First-principles data

[DFT-HSE06] Cu2S [P43212], interstitial H: E(1+/0) - E_VBM = 0.40 eV, E_CBM - E(1+/0) = 1.33 eV, E(0/1-) - E_VBM = 1.11 eV, E_CBM - E(0/1-) = 0.63 eV
[DFT-HSE06] InN [F4̄3m, no. 216], In-on-N antisite (In_N) (remark: further charges may be stable): E(1+/0) - E_VBM = 0.47 eV, E_CBM - E(1+/0) = 0.00 eV
[DFT-HSE06] MgZrN₂ [I4₁/amd, no. 141], Li atom occupying a Mg lattice site (Li_Mg): E(0/1-) - E_VBM = 0.00 eV, E_CBM - E(0/1-) = 1.60 eV
[r2SCAN+rVV10 with HSE06 band edges] ordered Mg₀.₅Hg₀.₅Te [I4̄2d, no. 122], Te-on-Hg antisite (Te_Hg) (remark: further charges may be stable): E(2+/1+) - E_VBM = 0.29 eV, E_CBM - E(2+/1+) = 1.34 eV, E(1+/0) - E_VBM = 0.53 eV, E_CBM - E(1+/0) = 1.10 eV, E(0/2-) - E_VBM = 1.24 eV, E_CBM - E(0/2-) = 0.40 eV
[r2SCAN with HSE06 band edges] tetragonal ZrO₂, N atom occupying an O lattice site (N_O) (remark: further charges may be stable): E(1+/1-) - E_VBM = 2.32 eV, E_CBM - E(1+/1-) = 3.38 eV
[r2SCAN with HSE06 band edges] In₂AlN₃ [Cmc2₁, no. 36], interstitial N (Nᵢ): E(2+/1+) - E_VBM = 0.58 eV, E_CBM - E(2+/1+) = 1.48 eV, E(1+/0) - E_VBM = 1.94 eV
[DFT-HSE06] NaZnP [P4/nmm, no. 129], C atom occupying a P lattice site (C_P): E(0/1-) - E_VBM = 0.35 eV, E_CBM - E(0/1-) = 1.42 eV
[DD-RSH-CAM] CdSe [P6₃mc, no. 186], Li atom occupying a Cd lattice site (Li_Cd), site 2b at 1/3 2/3 0.25 (remark: further charges may be stable): E(1+/1-) - E_VBM = 0.48 eV, E_CBM - E(1+/1-) = 1.58 eV
[r2SCAN+rVV10 with HSE06 band edges] ordered MgTe₀.₅Se₀.₅ [P3m1, no. 156], interstitial Te (Teᵢ): E(2+/1+) - E_VBM = 0.25 eV, E_CBM - E(2+/1+) = 2.42 eV, E(1+/0) - E_VBM = 0.54 eV, E_CBM - E(1+/0) = 2.12 eV
[DFT-HSE06] cubic diamond (C), Sn-vacancy complex (Sn_C–V_C): E(2+/1+) - E_VBM = 0.02 eV, E_CBM - E(2+/1+) = 5.29 eV, E(1+/0) - E_VBM = 0.68 eV, E_CBM - E(1+/0) = 4.63 eV, E(0/1-) - E_VBM = 2.28 eV, E_CBM - E(0/1-) = 3.03 eV
[DFT-HSE06] SrGaTaO5 [C2/c], W on Ta's site: E(1+/0) - E_VBM = 3.67 eV, E_CBM - E(1+/0) = 1.56 eV, E(0/1-) - E_VBM = 4.39 eV, E_CBM - E(0/1-) = 0.84 eV, E(1-/2-) - E_VBM = 5.18 eV, E_CBM - E(1-/2-) = 0.04 eV
[DFT-HSE06] ordered ZnSn₀.₅Si₀.₅N₂ [Pmn2₁, no. 31], Zn vacancy (V_Zn): E(1-/2-) - E_VBM = 1.24 eV, E_CBM - E(1-/2-) = 1.31 eV
[r2SCAN+rVV10 with HSE06 band edges] SbPO₄ [P2₁/m, no. 11], H interstitial (Hᵢ): E(1+/1-) - E_VBM = 3.31 eV, E_CBM - E(1+/1-) = 2.15 eV
[DFT-HSE06] ScI3 [R-3], V on Sc's site: E(0/1-) - E_VBM = 1.37 eV, E_CBM - E(0/1-) = 1.68 eV
[DD-RSH-CAM] orthorhombic GeSe, Al atom occupying a Ge lattice site (Al_Ge): E(1+/0) - E_VBM = 0.59 eV, E_CBM - E(1+/0) = 0.75 eV
[DFT-HSE06] RhF₃ [R3̄c, no. 167], interstitial Rh (Rhᵢ): E(2+/1+) - E_VBM = 1.06 eV, E_CBM - E(2+/1+) = 2.09 eV, E(1+/0) - E_VBM = 1.77 eV, E_CBM - E(1+/0) = 1.37 eV
[r2SCAN with HSE06 band edges] CsNa₈B₂₁O₃₆ [I4̄, no. 82], F atom occupying an O lattice site (F_O), site 8g at 0.1 0.79 0.96: E(1+/1-) - E_VBM = 4.93 eV, E_CBM - E(1+/1-) = 1.62 eV
[DD-RSH-CAM] chalcopyrite AgGaS2 [I-42d], Si on Ga's site: E(1+/0) - E_VBM = 2.76 eV, E_CBM - E(1+/0) = 0.03 eV
[DD-RSH-CAM] BaZrO3 [R-3c], interstitial H: E(1+/1-) - E_VBM = 4.82 eV, E_CBM - E(1+/1-) = 1.01 eV
[DD-RSH-CAM] bulk Janus 3R-MoSeS, Se vacancy (V_Se): E(0/1-) - E_VBM = 0.65 eV, E_CBM - E(0/1-) = 0.69 eV, E(1-/2-) - E_VBM = 1.08 eV, E_CBM - E(1-/2-) = 0.27 eV
[r2SCAN with HSE06 band edges] Y₄Ti₃GeO₁₄ [R3̄m, no. 166], Ti-on-Ge antisite (Ti_Ge) (remark: further charges may be stable): E(3+/0) - E_VBM = 0.77 eV, E_CBM - E(3+/0) = 3.72 eV
[DFT-HSE06] Na3Cd2AsO6 [C2/m], Mg on Na's site, site 4g at 0 0.34 0 (remark: further charges may be stable): E(1+/1-) - E_VBM = 2.93 eV, E_CBM - E(1+/1-) = 0.04 eV
[DD-RSH-CAM] BiGa2S4 [P4/nnc], Cl on S's site: E(1+/1-) - E_VBM = 2.57 eV, E_CBM - E(1+/1-) = 1.10 eV
[DD-RSH-CAM] CuHgSCl [Pmma, no. 51], Cl vacancy (V_Cl), site 2e at 0.25 0 0.06: E(1+/1-) - E_VBM = 1.90 eV, E_CBM - E(1+/1-) = 1.01 eV